First-principles data

At the DFT (PBEsol) level, KVMoO6 (P21) shows a volume of the unit cell of 247.7 Å³ and a number of formula units Z of 2.
At the PET-OMat-S (machine-learned potential) level, hexagonal Hf3P2S3 (P-62m) shows a volume of the unit cell (8 atoms) of 156.6 Å³.
At the PET-OMat-S (machine-learned potential) level, tetragonal intermetallic Zr4LiAg (P4/mmm) shows a volume of the unit cell (6 atoms) of 128.4 Å³.
According to DFT (PBEsol), orthorhombic BeZnSe2 (beryllium zinc selenide) (Pmn21) has a volume of the unit cell (Z = 2) of 155.6 Å³ and a volume per atom of 19.45 Å³.
At the DFT-LDA level, cubic intermetallic HfIr2In (Fm-3m) shows a volume of the unit cell of 263.1 Å³ and a number of atoms in the cell of 16.
At the DFT (PBEsol) level, NpSb (Fm-3m) shows a volume of the unit cell (Z = 4) of 229.3 Å³.
At the r2SCAN meta-GGA level, orthorhombic intermetallic Fe5Ga3 (Cmmm) shows a volume of the unit cell of 203.4 Å³ and a number of formula units Z of 2.
According to r2SCAN meta-GGA, tetragonal Ru2YGeP (I4mm) has a volume of the unit cell of 165.5 Å³, a number of atoms in the cell of 10 and a volume per atom of 16.55 Å³.
At the DFT-LDA level, ZrTe (P63mc) shows a volume of the unit cell of 105.2 Å³ and a number of atoms in the cell of 4.
At the HSE06+D3 level, hexagonal MoSe2 (molybdenum selenide) (P-6m2) shows a volume of the unit cell (Z = 1) of 62.13 Å³.
According to DFT (PBEsol), tetragonal intermetallic Zr2Co2Au (P4/mbm) has a volume of the unit cell of 156.1 Å³, a number of formula units Z of 2 and a volume per atom of 15.61 Å³.
At the DFT (PBEsol) level, hexagonal SrTe (strontium telluride) (P63/mmc) shows a volume of the unit cell (Z = 2) of 146.3 Å³.
According to DFT-LDA, cubic HgZn3Te4 (mercury zinc telluride) (P-43m) has a volume of the unit cell of 231.0 Å³ and a number of atoms in the cell of 8.
According to r2SCAN meta-GGA, monoclinic Sn2HgCu5Te4Se4 (P2) has a volume of the unit cell of 417.8 Å³ and a number of formula units Z of 1.
According to r2SCAN meta-GGA, tetragonal CuInSe2 (copper indium selenide) (P-4m2) has a volume of the unit cell (4 atoms) of 98.36 Å³ and a volume per atom of 24.59 Å³.
At the PET-OMat-S (machine-learned potential) level, FeAsS (P21/c) shows a volume of the unit cell of 173.7 Å³ and a number of formula units Z of 4.
At the r2SCAN meta-GGA level, MgCu2Al (P63/mmc) shows a volume of the unit cell of 117.8 Å³, a number of atoms in the cell of 8 and a volume per atom of 14.72 Å³.
According to MS1, trigonal KNaHfF6 (potassium sodium hafnium fluoride) (P312) has a volume of the unit cell (9 atoms) of 159.6 Å³ and a volume per atom of 17.74 Å³.
According to DFT (PBEsol), rhombohedral Li4BaAs2 (lithium barium arsenide) (R-3m) has a volume of the unit cell (hexagonal axes) of 421.5 Å³ and a number of atoms in the cell of 21.
At the r2SCAN meta-GGA level, rhombohedral Zr2B (zirconium boride) (R3m) shows a volume of the unit cell (hexagonal axes, 18 atoms) of 307.8 Å³.
At the DFT (PBEsol) level, IrB3 (P-6m2) shows a volume of the unit cell (4 atoms) of 33.64 Å³.
According to SevenNet-l3i5 (machine-learned potential), MnCoGe (P63/mmc) has a volume of the unit cell of 73.81 Å³ and a number of formula units Z of 2.
According to r2SCAN meta-GGA, orthorhombic Zn2CdHgAs8 (zinc cadmium mercury arsenide) (C222) has a volume of the unit cell of 564.9 Å³ and a number of formula units Z of 2.
At the DFT (PBEsol) level, rhombohedral MnHgTe2 (manganese mercury telluride) (R3m) (remark: not the ground state) shows a volume of the unit cell (hexagonal axes, 12 atoms) of 386.5 Å³ and a volume per atom of 32.21 Å³.
According to r2SCAN meta-GGA, triclinic Sr4O6S2 (P1) has a volume of the unit cell of 1295 Å³ and a number of formula units Z of 6.
According to DFT (PBEsol), orthorhombic CaZnO2 (calcium zinc oxide) (Pmmn) has a volume of the unit cell (Z = 2) of 92.68 Å³.
According to r²SCAN+U, triclinic Lu24Cu7WO48 (lutetium copper tungsten oxide) (P1) has a volume of the unit cell of 984.8 Å³ and a number of atoms in the cell of 80.
At the r2SCAN meta-GGA level, tetragonal intermetallic ZrAgAu (I4mm) shows a volume of the unit cell (6 atoms) of 112.8 Å³.
At the r2SCAN meta-GGA level, tetragonal intermetallic NiPd2Cu (P4/mmm) shows a volume of the unit cell (4 atoms) of 52.44 Å³.
According to r²SCAN+U, trigonal Ni3I2O12 (P-3) has a volume of the unit cell of 198.1 Å³, a number of atoms in the cell of 17 and a volume per atom of 11.65 Å³.
According to DFT (PBEsol), orthorhombic SrCuInSe3 (strontium copper indium selenide) (Cmcm) has a volume of the unit cell of 547.5 Å³, a number of atoms in the cell of 24 and a volume per atom of 22.81 Å³.
According to DFT-LDA, cubic ZrHf3CN3 (Pm-3m) has a volume of the unit cell of 91.51 Å³ and a number of atoms in the cell of 8.